First-principles data

orthorhombic Ti3CoC [Cmcm, orthorhombic] by DFT-r2SCAN → ρλ along the worst axis 42.0 ×10⁻¹⁶ Ω m²
AgCu2IrCl8 [P-1] by r2SCAN+U → ρλ along the worst axis 128 ×10⁻¹⁶ Ω m²
tetragonal CaY2In3 [P4/mmm, tetragonal] by DFT-r2SCAN → ρλ along the worst axis 21.8 ×10⁻¹⁶ Ω m²
orthorhombic Y4Ge3Si [Pmm2, orthorhombic] by DFT-r2SCAN → ρλ along the worst axis 76.4 ×10⁻¹⁶ Ω m²
tetragonal Ba4SbAs2 [I-42d, tetragonal] by r2SCAN+rVV10 → ρλ along the worst axis 46.4 ×10⁻¹⁶ Ω m²
orthorhombic Nb4AuAl [Cmmm, orthorhombic] by DFT-r2SCAN → ρλ along the worst axis 17.3 ×10⁻¹⁶ Ω m²
tetragonal CrMnNi2 [I-4m2, tetragonal] by DFT-r2SCAN → ρλ along the worst axis 13.0 ×10⁻¹⁶ Ω m², transport spin polarization 37 %
orthorhombic LaRuAl [Pnma, orthorhombic] by DFT-r2SCAN → ρλ along the worst axis 37.8 ×10⁻¹⁶ Ω m²
monoclinic Y5CTe5 [C2/m, monoclinic] by r2SCAN+rVV10 → ρλ along the worst axis 54.6 ×10⁻¹⁶ Ω m²
orthorhombic BaMgIn2Sn [Imm2, orthorhombic] by DFT-r2SCAN → ρλ along the worst axis 61.3 ×10⁻¹⁶ Ω m²
Sc2MnSi3 [P63/mmc] by DFT-r2SCAN → ρλ along the worst axis 25.9 ×10⁻¹⁶ Ω m², transport spin polarization 0.0 %
monoclinic Sr2Ni2Zn [C2/c, monoclinic] by DFT-r2SCAN → ρλ along the worst axis 27.1 ×10⁻¹⁶ Ω m²
Ba2Pt4InGa3 [P-4m2] by DFT-r2SCAN → ρλ along the worst axis 36.6 ×10⁻¹⁶ Ω m²
ScPdPt [Cmcm] by DFT-r2SCAN → ρλ along the worst axis 16.3 ×10⁻¹⁶ Ω m²
YPt6Ga4 [P-6m2] by DFT-r2SCAN → ρλ along the worst axis 19.8 ×10⁻¹⁶ Ω m²
orthorhombic Sr2Pt3Al9 [Cmcm, orthorhombic] by DFT-r2SCAN → ρλ along the worst axis 72.4 ×10⁻¹⁶ Ω m²
hexagonal HfCo5 [P6/mmm, hexagonal] by DFT-r2SCAN → ρλ along the worst axis 11.0 ×10⁻¹⁶ Ω m², transport spin polarization 48 %
Ni11Ge2Se4 [P4mm] by r2SCAN+rVV10 → ρλ along the worst axis 353 ×10⁻¹⁶ Ω m², transport spin polarization 1 %
orthorhombic Y4GaSe3 [Cmmm, orthorhombic] by DFT-r2SCAN → ρλ along the worst axis 24.7 ×10⁻¹⁶ Ω m²
tetragonal Ti2Pd2Cu2InGa [P-4m2, tetragonal] by DFT-r2SCAN → ρλ along the worst axis 21.5 ×10⁻¹⁶ Ω m²
rhombohedral Mg4Pt2Zn [R-3m, rhombohedral] by DFT-r2SCAN → ρλ along the worst axis 20.4 ×10⁻¹⁶ Ω m²
tetragonal MgZr2 [I4/mmm, tetragonal] by DFT-r2SCAN → ρλ along the worst axis 28.2 ×10⁻¹⁶ Ω m²
TaCo9Al2 [P4/mmm] by DFT-r2SCAN → ρλ along the worst axis 25.6 ×10⁻¹⁶ Ω m², transport spin polarization 45 %
orthorhombic CaYPdPt [Amm2, orthorhombic] by DFT-r2SCAN → ρλ along the worst axis 25.0 ×10⁻¹⁶ Ω m²